Simulation summary

Cd$_3$InPAs$_2$ (space group P-6m2) by RPBE -> volume of the unit cell 190.2 Å³, number of formula units Z 1
NiAl$_2$ (space group P2$_1$/m) by EAM (force field) (remark: doubtful: it relaxed to a cell whose proportions differ from the given one's by over 8%) -> volume of the unit cell 89.47 Å³, number of atoms in the cell 6
GaAlP$_2$ (space group P-4m2) by MACE-MPA-0 (machine-learned potential) -> volume of the unit cell 83.28 Å³, number of formula units Z 1
Mo2SeTe3 (space group Pm) by r2SCAN+D3(BJ) -> volume of the unit cell 294.5 Å³, number of formula units Z 2
WAlN2 (space group Pmm2) by LDA -> volume of the unit cell 37.50 Å³, number of atoms in the cell 4, volume per atom 9.376 Å³
TaWC2 (space group P-6m2) by r2SCAN -> volume of the unit cell (Z = 1) 43.72 Å³, volume per atom 10.93 Å³
tetragonal zircon BiVO$_4$ (space group I4$_1$/amd) by HSE06 -> volume of the unit cell 343.1 Å³, number of atoms in the cell 24
Co$_2$Ni$_2$Cu (space group P-3m1) by PET-OMat-S (machine-learned potential) -> volume of the unit cell 54.81 Å³, number of atoms in the cell 5, volume per atom 10.96 Å³